DFT results

Compound, Symmetry, System, Theory, Remark, Result
orthorhombic molybdenum difluoride dioxide, Pmc21, holes, r2SCAN + spin-orbit coupling, -, thermopower at 900 K for a doping level of 1e+18 cm⁻³ 728 μV K⁻¹; thermopower at 900 K for a doping level of 1e+19 cm⁻³ 530 μV K⁻¹; thermopower at 900 K for a doping level of 1e+20 cm⁻³ 331 μV K⁻¹; thermopower at 900 K for a doping level of 1e+21 cm⁻³ 133 μV K⁻¹
trigonal RbInW2O8, P-3m1, electron carriers, HSE06 + spin-orbit coupling, "The electrons are so heavy that they may hop rather than move in bands, which the calculation assumes", thermopower at 900 K for a doping level of 1e+18 cm⁻³ -798 μV K⁻¹; thermopower at 900 K for a doping level of 1e+19 cm⁻³ -600 μV K⁻¹; thermopower at 900 K for a doping level of 1e+20 cm⁻³ -400 μV K⁻¹; thermopower at 900 K for a doping level of 1e+21 cm⁻³ -197 μV K⁻¹
WMoO6, Amm2, electrons, HSE06 + spin-orbit coupling, -, thermopower at 900 K for a doping level of 1e+18 cm⁻³ -700 μV K⁻¹; thermopower at 900 K for a doping level of 1e+19 cm⁻³ -502 μV K⁻¹; thermopower at 900 K for a doping level of 1e+20 cm⁻³ -307 μV K⁻¹; thermopower at 900 K for a doping level of 1e+21 cm⁻³ -121 μV K⁻¹
orthorhombic K2AgAs, Cmcm, electron carriers, r2SCAN + spin-orbit coupling, -, thermopower at 900 K for a doping level of 1e+18 cm⁻³ -581 μV K⁻¹; thermopower at 900 K for a doping level of 1e+19 cm⁻³ -385 μV K⁻¹; thermopower at 900 K for a doping level of 1e+20 cm⁻³ -205 μV K⁻¹; thermopower at 900 K for a doping level of 1e+21 cm⁻³ -99 μV K⁻¹
rhombohedral SnP2S6, R3, holes, r2SCAN + spin-orbit coupling, -, thermopower at 900 K for a doping level of 1e+18 cm⁻³ 794 μV K⁻¹; thermopower at 900 K for a doping level of 1e+19 cm⁻³ 597 μV K⁻¹; thermopower at 900 K for a doping level of 1e+20 cm⁻³ 399 μV K⁻¹; thermopower at 900 K for a doping level of 1e+21 cm⁻³ 206 μV K⁻¹
tetragonal strontium hydride iodide, P4/nmm, electron carriers, r2SCAN + spin-orbit coupling, -, thermopower at 900 K for a doping level of 1e+18 cm⁻³ -655 μV K⁻¹; thermopower at 900 K for a doping level of 1e+19 cm⁻³ -458 μV K⁻¹; thermopower at 900 K for a doping level of 1e+20 cm⁻³ -266 μV K⁻¹; thermopower at 900 K for a doping level of 1e+21 cm⁻³ -119 μV K⁻¹
Cu3NbTe3Se, R3m, holes, r2SCAN + spin-orbit coupling, "The undoped crystal's own electrons and holes change the coefficient by 10 μV/K or more up to 10¹⁸ per cm³ at 900 K, and the second set's often at heavier doping and lower temperature too. Those values hang on the gap, and on giving electrons and holes the same relaxation time. r2SCAN usually makes a gap too narrow. HSE06 gives these bands a gap of 1.40 eV", thermopower at 900 K for a doping level of 1e+18 cm⁻³ 527 μV K⁻¹; thermopower at 900 K for a doping level of 1e+19 cm⁻³ 399 μV K⁻¹; thermopower at 900 K for a doping level of 1e+20 cm⁻³ 229 μV K⁻¹; thermopower at 900 K for a doping level of 1e+21 cm⁻³ 124 μV K⁻¹
rock-salt BaO, Fm-3m, electrons, HSE06 + spin-orbit coupling, -, thermopower at 900 K for a doping level of 1e+18 cm⁻³ -655 μV K⁻¹; thermopower at 900 K for a doping level of 1e+19 cm⁻³ -457 μV K⁻¹; thermopower at 900 K for a doping level of 1e+20 cm⁻³ -263 μV K⁻¹; thermopower at 900 K for a doping level of 1e+21 cm⁻³ -98 μV K⁻¹
B20 RhSn, -, electron carriers, r2SCAN + spin-orbit coupling, "The undoped crystal's own electrons and holes change the coefficient by 10 μV/K or more up to 10²¹ per cm³ at 300 K, up to 10²¹ at 600 K and up to 10²¹ at 900 K, and the second set's often at heavier doping and lower temperature too. Those values, of which some even have their sign reversed, hang on the overlap, and on giving electrons and holes the same relaxation time. HSE06 gives these bands no gap", thermopower at 900 K for a doping level of 1e+18 cm⁻³ 30 μV K⁻¹; thermopower at 900 K for a doping level of 1e+19 cm⁻³ 30 μV K⁻¹; thermopower at 900 K for a doping level of 1e+20 cm⁻³ 27 μV K⁻¹; thermopower at 900 K for a doping level of 1e+21 cm⁻³ -15 μV K⁻¹
LaGaOS2, Pbcm, electrons, r2SCAN + spin-orbit coupling, -, thermopower at 900 K for a doping level of 1e+18 cm⁻³ -638 μV K⁻¹; thermopower at 900 K for a doping level of 1e+19 cm⁻³ -440 μV K⁻¹; thermopower at 900 K for a doping level of 1e+20 cm⁻³ -248 μV K⁻¹; thermopower at 900 K for a doping level of 1e+21 cm⁻³ -91 μV K⁻¹
Ag2BeSnS4, I-42m, holes, r2SCAN + spin-orbit coupling, "The undoped crystal's own electrons and holes change the coefficient by 10 μV/K or more up to 10¹⁹ per cm³ at 900 K, and the second set's often at heavier doping and lower temperature too. Those values, of which some even have their sign reversed, hang on the gap, and on giving electrons and holes the same relaxation time. r2SCAN usually makes a gap too narrow. HSE06 gives these bands a gap of 1.45 eV", thermopower at 900 K for a doping level of 1e+18 cm⁻³ -44 μV K⁻¹; thermopower at 900 K for a doping level of 1e+19 cm⁻³ 536 μV K⁻¹; thermopower at 900 K for a doping level of 1e+20 cm⁻³ 375 μV K⁻¹; thermopower at 900 K for a doping level of 1e+21 cm⁻³ 187 μV K⁻¹
Ba5SrS6, C2/m, electrons, HSE06 + spin-orbit coupling, -, thermopower at 900 K for a doping level of 1e+18 cm⁻³ -640 μV K⁻¹; thermopower at 900 K for a doping level of 1e+19 cm⁻³ -442 μV K⁻¹; thermopower at 900 K for a doping level of 1e+20 cm⁻³ -248 μV K⁻¹; thermopower at 900 K for a doping level of 1e+21 cm⁻³ -86 μV K⁻¹
tetragonal Y2CdGe2, P4/mbm, electron carriers, r2SCAN + spin-orbit coupling, "The undoped crystal's own electrons and holes change the coefficient by 10 μV/K or more up to 10²¹ per cm³ at 300 K, up to 10²¹ at 600 K and up to 10²¹ at 900 K, and the second set's often at heavier doping and lower temperature too. Those values, of which some even have their sign reversed, hang on the overlap, and on giving electrons and holes the same relaxation time. r2SCAN can close a real gap. HSE06 gives these bands no gap", thermopower at 900 K for a doping level of 1e+18 cm⁻³ 6 μV K⁻¹; thermopower at 900 K for a doping level of 1e+19 cm⁻³ 6 μV K⁻¹; thermopower at 900 K for a doping level of 1e+20 cm⁻³ 6 μV K⁻¹; thermopower at 900 K for a doping level of 1e+21 cm⁻³ 7 μV K⁻¹
cubic calcium nitride hydride, Fd-3m, electron carriers, HSE06 + spin-orbit coupling, -, thermopower at 900 K for a doping level of 1e+18 cm⁻³ -679 μV K⁻¹; thermopower at 900 K for a doping level of 1e+19 cm⁻³ -481 μV K⁻¹; thermopower at 900 K for a doping level of 1e+20 cm⁻³ -287 μV K⁻¹; thermopower at 900 K for a doping level of 1e+21 cm⁻³ -121 μV K⁻¹
triclinic BaCu2P2S6, P-1, holes, HSE06 + spin-orbit coupling, -, thermopower at 900 K for a doping level of 1e+18 cm⁻³ 767 μV K⁻¹; thermopower at 900 K for a doping level of 1e+19 cm⁻³ 569 μV K⁻¹; thermopower at 900 K for a doping level of 1e+20 cm⁻³ 372 μV K⁻¹; thermopower at 900 K for a doping level of 1e+21 cm⁻³ 182 μV K⁻¹
rhombohedral K3Cu3As2, R-3m, electron carriers, r2SCAN + spin-orbit coupling, -, thermopower at 900 K for a doping level of 1e+18 cm⁻³ -685 μV K⁻¹; thermopower at 900 K for a doping level of 1e+19 cm⁻³ -487 μV K⁻¹; thermopower at 900 K for a doping level of 1e+20 cm⁻³ -293 μV K⁻¹; thermopower at 900 K for a doping level of 1e+21 cm⁻³ -121 μV K⁻¹
cubic silver arsenate, P-43n, electron carriers, r2SCAN + spin-orbit coupling, "The undoped crystal's own electrons and holes change the coefficient by 10 μV/K or more up to 10¹⁹ per cm³ at 300 K, up to 10¹⁹ at 600 K and up to 10²⁰ at 900 K, and the second set's often at heavier doping and lower temperature too. Those values hang on the gap, and on giving electrons and holes the same relaxation time. r2SCAN usually makes a gap too narrow. HSE06 gives these bands a gap of 1.23 eV", thermopower at 900 K for a doping level of 1e+18 cm⁻³ -88 μV K⁻¹; thermopower at 900 K for a doping level of 1e+19 cm⁻³ -91 μV K⁻¹; thermopower at 900 K for a doping level of 1e+20 cm⁻³ -96 μV K⁻¹
ZnHfO3, R-3c, electrons, HSE06 + spin-orbit coupling, -, thermopower at 900 K for a doping level of 1e+18 cm⁻³ -523 μV K⁻¹; thermopower at 900 K for a doping level of 1e+19 cm⁻³ -327 μV K⁻¹; thermopower at 900 K for a doping level of 1e+20 cm⁻³ -148 μV K⁻¹
cubic TiFeCoGa, F-43m, electron carriers, r2SCAN + spin-orbit coupling, "The undoped crystal's own electrons and holes change the coefficient by 10 μV/K or more up to 10²⁰ per cm³ at 300 K, up to 10²¹ at 600 K and up to 10²¹ at 900 K, and the second set's often at heavier doping and lower temperature too. Those values, of which some even have their sign reversed, hang on the gap, and on giving electrons and holes the same relaxation time. HSE06 gives these bands a gap of 1.01 eV", thermopower at 900 K for a doping level of 1e+18 cm⁻³ 25 μV K⁻¹; thermopower at 900 K for a doping level of 1e+19 cm⁻³ 22 μV K⁻¹; thermopower at 900 K for a doping level of 1e+20 cm⁻³ -6 μV K⁻¹; thermopower at 900 K for a doping level of 1e+21 cm⁻³ -161 μV K⁻¹
half-Heusler yttrium palladium bismuthide, F-43m, holes, r2SCAN + spin-orbit coupling, "The undoped crystal's own electrons and holes change the coefficient by 10 μV/K or more up to 10¹⁹ per cm³ at 300 K, up to 10²⁰ at 600 K and up to 10²⁰ at 900 K, and the second set's often at heavier doping and lower temperature too. Those values, of which some even have their sign reversed, hang on the gap, and on giving electrons and holes the same relaxation time. HSE06 gives these bands a gap of 0.12 eV", thermopower at 900 K for a doping level of 1e+18 cm⁻³ -20 μV K⁻¹; thermopower at 900 K for a doping level of 1e+19 cm⁻³ -8 μV K⁻¹; thermopower at 900 K for a doping level of 1e+20 cm⁻³ 78 μV K⁻¹
tetragonal copper tungsten selenide, P-42m, electron carriers, r2SCAN + spin-orbit coupling, "The undoped crystal's own electrons and holes change the coefficient by 10 μV/K or more up to 10¹⁸ per cm³ at 900 K, and the second set's often at heavier doping and lower temperature too. Those values hang on the gap, and on giving electrons and holes the same relaxation time. r2SCAN usually makes a gap too narrow. HSE06 gives these bands a gap of 1.59 eV", thermopower at 900 K for a doping level of 1e+18 cm⁻³ -489 μV K⁻¹; thermopower at 900 K for a doping level of 1e+19 cm⁻³ -500 μV K⁻¹; thermopower at 900 K for a doping level of 1e+20 cm⁻³ -307 μV K⁻¹; thermopower at 900 K for a doping level of 1e+21 cm⁻³ -128 μV K⁻¹
orthorhombic Tl2TiO3, Pnma, holes, HSE06 + spin-orbit coupling, -, thermopower at 900 K for a doping level of 1e+18 cm⁻³ 796 μV K⁻¹; thermopower at 900 K for a doping level of 1e+19 cm⁻³ 598 μV K⁻¹; thermopower at 900 K for a doping level of 1e+20 cm⁻³ 399 μV K⁻¹; thermopower at 900 K for a doping level of 1e+21 cm⁻³ 196 μV K⁻¹
orthorhombic Sr5Sn2P6, Pbam, holes, r2SCAN + spin-orbit coupling, "The undoped crystal's own electrons and holes change the coefficient by 10 μV/K or more up to 10¹⁸ per cm³ at 600 K and up to 10¹⁹ at 900 K, and the second set's often at heavier doping and lower temperature too. Those values hang on the gap, and on giving electrons and holes the same relaxation time. r2SCAN usually makes a gap too narrow. HSE06 gives these bands a gap of 1.02 eV", thermopower at 900 K for a doping level of 1e+19 cm⁻³ 417 μV K⁻¹; thermopower at 900 K for a doping level of 1e+20 cm⁻³ 266 μV K⁻¹; thermopower at 900 K for a doping level of 1e+21 cm⁻³ 87 μV K⁻¹
orthorhombic Zn2VN3, Cmc21, holes, HSE06 + spin-orbit coupling, -, thermopower at 900 K for a doping level of 1e+18 cm⁻³ 740 μV K⁻¹; thermopower at 900 K for a doping level of 1e+19 cm⁻³ 542 μV K⁻¹; thermopower at 900 K for a doping level of 1e+20 cm⁻³ 346 μV K⁻¹; thermopower at 900 K for a doping level of 1e+21 cm⁻³ 168 μV K⁻¹